DFT results

Calculations on Ti4ZnInO2 (P-6m2) (+1.2% biaxial strain in the (10-10) plane) with PBEsol+DMFT yield a coefficient of the T-linear term in the electronic heat capacity of 21.496 mJ/(mol K²).
With PBEsol+DMFT, we obtain for PdPt2AgO6 (Cmmm) a coefficient of the T-linear term in the electronic heat capacity of 13.93 mJ/(mol K²).
Calculations on Ti3TaTl2C2 (P3m1) (at 1.5 GPa) with PBEsol+DMFT yield a coefficient of the T-linear term in the electronic heat capacity of 8.288 mJ/(mol K²).
Calculations on AlB2-type TiB2 (P6/mmm) with PBEsol+DMFT yield a coefficient of the T-linear term in the electronic heat capacity of 1.074 mJ/(mol K²). Experimentally, it has a Sommerfeld coefficient of 1.401 mJ/(mol K²).
Calculations on monoclinic PdAg₂F₅ (C2/m) with PBEsol+DMFT yield a coefficient of the T-linear term in the electronic heat capacity of 31.008 mJ/(mol K²).
Calculations on Ru7Cu (Fm-3m) with PBEsol+DMFT yield a coefficient of the T-linear term in the electronic heat capacity of 37.176 mJ/(mol K²).
Calculations on the (112̄0) surface of rhombohedral BaPdNiGa (R3m) (4.3 Å slab) with PBEsol+DMFT yield a coefficient of the T-linear term in the electronic heat capacity of 13.408 mJ/(mol K²).
With PBEsol+DMFT, we obtain for Hf2Ta3NbC6 (P-3m1) a coefficient of the T-linear term in the electronic heat capacity of 7.94 mJ/(mol K²).
Calculations on LaNi2SbC (Cmcm) with PBEsol+DMFT yield a coefficient of the T-linear term in the electronic heat capacity of 8.435 mJ/(mol K²).
Calculations on cubic HfMn₄Zn (F4̄3m) with PBEsol+DMFT yield a coefficient of the T-linear term in the electronic heat capacity of 27.012 mJ/(mol K²).
With PBEsol+DMFT, we obtain for orthorhombic CoNi₃Se₂S₂ (Cmm2) ((1,1) superlattice) a coefficient of the T-linear term in the electronic heat capacity of 25.576 mJ/(mol K²).
With PBEsol+DMFT, we obtain for the (0 0 1) surface of orthorhombic WCr (Imma) (8.5 Å slab) a coefficient of the T-linear term in the electronic heat capacity of 6.440 mJ/(mol K²).